We ran MACE-MPA-0 (machine-learned potential) on Mg$_{2}$CdZnO$_{4}$ (space group I$\bar{4}$2m) and found that its unit cell volume (16 atoms) is 212.7 Å³.

We ran PBEsol on rock-salt PbTe (space group Fm$\bar{3}$m) and found that its unit cell volume (8 atoms) is 265.8 Å³.